DFT results

CuGePSe (R3m) | DFT (PBEsol) (remark: doubtful; metallic, and in good metals electrons carry most of the heat; the lattice part leaves out scattering by electrons, so may be too high) | lattice thermal conductivity along the c axis at 300 K 13.16 W/(m K)